Calculated properties

compound  space group  case  theory  remark  result
scheelite-type strontium molybdate(VI)  I4<sub>1</sub>/a  O self-interstitial (O<sub>i</sub>), under the most favorable growth conditions for the defect  r2SCAN with HSE06 band edges  further charges may be stable  formation energy with Fermi level at valence band top (charge 0) 2.55 eV; formation energy with Fermi level at valence band top (charge -1) 5.77 eV; formation energy with Fermi level at valence band top (charge -2) 9.22 eV
Sr2MgPt3Zn4  P-4m2  -  r2SCAN meta-GGA  -  states at the Fermi level per eV per atom of its element (Sr 4d) 0.49; states at the Fermi level per eV per atom of its element (Pt 5d) 0.22; states at the Fermi level per eV per atom of its element (Zn 3d) 0.009
tetragonal hafnium zirconium niobium silicide (HfZrNb<sub>2</sub>Si<sub>2</sub>)  I4mm  -  r2SCAN meta-GGA  -  bulk modulus 159 GPa
orthorhombic intermetallic Nb<sub>4</sub>AuIn  Cmmm  -  PBEsol + SOC  -  plasma energy 4.9 eV; root mean square Fermi speed 0.52 ×10⁶ m/s; states of both spins at Fermi level 0.60 per eV per atom; electron phonon coupling lambda 0.44; transport electron phonon coupling 0.45; phonon energy below which half of the transport coupling lies 20 meV
tetragonal rubidium magnesium silver telluride (RbMgAgTe<sub>2</sub>)  I-4m2  +1% strain along [001], no Poisson relaxation  GW (G0W0@HSE06)  -  calculated smallest direct gap 2.827 eV
CsRbTiSe2S  C2/m  -  r2SCAN+rVV10  -  volume 34.5 Å³/atom
orthorhombic intermetallic Zr<sub>2</sub>Co<sub>2</sub>In  Cmmm  -  r2SCAN meta-GGA  -  magnetic moment 0.00 μB/atom
Sc3NiAl3Si2  P-62m  -  r2SCAN meta-GGA  -  bulk modulus 114 GPa
orthorhombic nickel palladium telluride (NiPdTe<sub>2</sub>)  Immm  -  r2SCAN+rVV10  -  exfoliation energy 30.3 meV/Å²; exfoliation energy 112 meV/atom; layer states at Fermi level 0.42 per eV per atom; layer work function 4.49 eV; layer net moment 1.1 μB per formula unit
cubic scandium arsenide (Sc<sub>4</sub>As<sub>3</sub>)  I-43d  -  r2SCAN meta-GGA  -  electrons per atom (filled shells, Sc 3d) 1.9; band centre from the Fermi level (filled shells, Sc 3d) -2.46 eV; electrons per atom (filled shells, As 4s) 1.6; band centre from the Fermi level (filled shells, As 4s) -11.63 eV; electrons per atom (filled shells, As 4p) 4.1; band centre from the Fermi level (filled shells, As 4p) -3.63 eV
cubic intermetallic ScNiPdAl  F-43m  -  r2SCAN meta-GGA  metallic, and in good metals electrons carry most of the heat  bulk over shear modulus 2.80; longitudinal sound speed 5.63 km/s; transverse sound speed 2.77 km/s; mean sound speed 3.11 km/s; Debye temperature 377 K; minimum lattice thermal conductivity 1.0 W/(m K)
rhombohedral scandium indium sulfide (ScInS<sub>2</sub>)  R-3m  -  r2SCAN + SOC  The undoped crystal's own electrons and holes change the coefficient by 10 μV/K or more up to 10¹⁸ per cm³ at 600 K and up to 10¹⁹ at 900 K, and the second set's often at heavier doping and lower temperature too. Those values hang on the gap, and on giving electrons and holes the same relaxation time. r2SCAN usually makes a gap too narrow. HSE06 gives these bands a gap of 0.82 eV  undoped Seebeck coefficient with scattering by density of states (300 K) 986 μV/K; undoped Seebeck coefficient with scattering by density of states (600 K) 519 μV/K; undoped Seebeck coefficient with scattering by density of states (900 K) 360 μV/K
orthorhombic intermetallic Ru<sub>2</sub>PtNi  Cmmm  biaxial ε<sub>∥</sub> = +2.4%, (100) plane  vdW-DF3-opt2  -  volume 13.7 Å³/atom
monoclinic CoP<sub>2</sub> (cobalt diphosphide)  P2<sub>1</sub>/c  (010) surface plane, terminated by P over Co  r2SCAN meta-GGA  -  filled surface states above valence top 0.29 eV; tensile surface stress averaged over directions 0.1 N/m
amorphous As28In12Se60  -  -  r2SCAN+rVV10  a learned potential made the glass; this method failed its lab check; its conductivities tend to be low  Allen-Feldman thermal conductivity (100 K) 0.147 W/(m K); Allen-Feldman thermal conductivity (150 K) 0.157 W/(m K); Allen-Feldman thermal conductivity (200 K) 0.162 W/(m K); Allen-Feldman thermal conductivity (250 K) 0.164 W/(m K); Allen-Feldman thermal conductivity (400 K) 0.166 W/(m K); Allen-Feldman thermal conductivity (500 K) 0.167 W/(m K)
Y3PtZn2  P-3m1  neutral Y vacancy (8-fold site), 36-atom cell  r2SCAN meta-GGA  -  mean outward shift of the defect site's first shell of neighbours -0.437 Å; largest shift of a host atom 0.752 Å
trigonal Mg<sub>3</sub>Y<sub>3</sub>PdCuAl  P3  neutral interstitial O atom (O<sub>i</sub>), supercell size: 27 atoms  PBEsol+U  -  density of states within about 0.4 eV of the Fermi level 0.683 states/eV per atom
triclinic K<sub>2</sub>IF<sub>5</sub>  P-1  -  r2SCAN meta-GGA  -  formation energy -2.23 eV/atom
rhombohedral zirconium lead carbide (Zr<sub>5</sub>Pb<sub>2</sub>C<sub>3</sub>)  R-3m  -  r2SCAN meta-GGA  -  volume 17.5 Å³/atom
tetragonal intermetallic Ba<sub>2</sub>Pd<sub>4</sub>Sn<sub>3</sub>Bi  P-4m2  -  r2SCAN meta-GGA  -  nearest neighbours (Pd–Sn) 2.70 Å; nearest neighbours (Pd–Bi) 2.81 Å; nearest neighbours (Ba–Pd) 3.57 Å
monoclinic intermetallic Pt<sub>2</sub>Cu<sub>3</sub>Ga  C2/c  -  r2SCAN meta-GGA  -  interband ε2 (3 eV) 9.0; interband ε2 (5 eV) 6.4
Ba2Sr6Cu3Co5O24  P2  -  HSE06 hybrid DFT  -  sizes of the largest moments within atomic spheres (Co) 2.88 μB; sizes of the largest moments within atomic spheres (Cu) 0.96 μB; sizes of the largest moments within atomic spheres (O) 0.44 μB
amorphous Ga<sub>0.7</sub>Zr<sub>0.3</sub>O<sub>1.65</sub>/Si interface  -  -  dielectric-dependent PBE0  a learned potential made the glass; this method failed its lab check  calculated insulator gap 5.302 eV
La2PH2I  P-3m1  -  r2SCAN meta-GGA  -  volume 21.6 Å³/atom
orthorhombic AuAsTe  Pca2<sub>1</sub>  hole-type charge carriers  r2SCAN + SOC  The undoped crystal's own electrons and holes change the coefficient by 10 μV/K or more up to 10¹⁸ per cm³ at 600 K and up to 10¹⁹ at 900 K, and the second set's often at heavier doping and lower temperature too. Those values, of which some even have their sign reversed, hang on the gap, and on giving electrons and holes the same relaxation time. r2SCAN usually makes a gap too narrow. HSE06 gives these bands a gap of 0.72 eV  Seebeck coefficient at 300 K (doping 1e+18 per cm³) 532 μV/K; Seebeck coefficient at 300 K (doping 1e+19 per cm³) 338 μV/K; Seebeck coefficient at 300 K (doping 1e+20 per cm³) 163 μV/K; Seebeck coefficient at 300 K (doping 1e+21 per cm³) 48 μV/K
tetragonal intermetallic Ni<sub>2</sub>RhCu  I4/mmm  -  r2SCAN meta-GGA  -  unscreened plasma energy of free electrons 5.36 eV; least unscreened plasma energy over polarisations 4.33 eV; plasmonic quality −ε1/ε2 at 633 nm 0.60; sunlight absorbed by an opaque piece 29 %; daylight through a 10 nm film 17 %; width of hyperbolic range 0.00 eV
tetragonal strontium platinum silver antimonide (Sr<sub>2</sub>Pt<sub>3</sub>AgSb<sub>4</sub>)  P-4m2  -  r2SCAN meta-GGA  -  reflectance (450 nm) 37 %; reflectance (550 nm) 36 %; reflectance (633 nm) 49 %; reflectance (650 nm) 52 %
tetragonal lanthanum rhodium indium antimonide (La<sub>2</sub>Rh<sub>4</sub>InSb<sub>3</sub>)  P-4m2  -  r2SCAN meta-GGA  -  net spin moment (with spin-orbit coupling) 0.67 μB per formula unit
ullmannite-type BiIrSe  -  substitutional As impurity at the Se site (AsSe)  HSE06 hybrid DFT  -  transition level above valence band (0/-1) 0.00 eV; transition level below conduction band (0/-1) 1.18 eV
rhombohedral rubidium dysprosium sulfide (RbDyS<sub>2</sub>)  R-3m  interstitial H atom (H<sub>i</sub>)  HSE06 hybrid DFT  4f levels left out  transition level above valence band (+1/-1) 2.13 eV; transition level below conduction band (+1/-1) 1.06 eV
monoclinic potassium lithium hafnium telluride (K<sub>3</sub>LiHf<sub>2</sub>Te<sub>6</sub>)  C2/m  -  r2SCAN+rVV10  -  nearest neighbours (Hf–Te) 2.90 Å; nearest neighbours (Li–Te) 3.02 Å; nearest neighbours (K–Te) 3.39 Å
trigonal intermetallic Fe<sub>2</sub>Ni (01-12)  P-3m1  -  r2SCAN meta-GGA  -  surface energy 2.33 J/m2